Formula & Space group & Case & Theory & Remark & Result \\
\hline
Cu$_{2}$CdSiS$_{2}$Se$_{2}$ & Fmm2 & - & PBEsol+D3 & - & lowest optical phonon frequency at Γ (imaginary shown as negative) 39.01 cm-1 \\
BaSrRh2O6 & P3m1 & - & r2SCAN & doubtful & E$_{form}$ -1.86 eV per atom \\
(102)-oriented InVO$_{2}$F$_{4}$ surface & P$\bar{1}$ & - & HSE06, as a correction to r2SCAN+rVV10 & - & surface ionization energy (HSE06) 9.80 eV; E$_{vac}$ − E$_{CBM}$ (HSE06, most stable face) 5.40 eV \\
SrIr$_{2}$Ge$_{2}$ & I4/mmm & electrons & HSE06 + spin-orbit coupling & - & 900 K Seebeck coefficient when doped to 1e+18 carriers per cubic centimeter -2 μV/K; 900 K Seebeck coefficient when doped to 1e+19 carriers per cubic centimeter -2 μV/K; 900 K Seebeck coefficient when doped to 1e+20 carriers per cubic centimeter -2 μV/K; 900 K Seebeck coefficient when doped to 1e+21 carriers per cubic centimeter -2 μV/K \\